Calculations on Nb2HfO6 [C2/c, monoclinic] with MACE-MPA-0 (machine-learned potential) yield a wavenumber of the lowest-lying optical phonon at the Brillouin zone centre (negative if imaginary) of 62.14 cm⁻¹.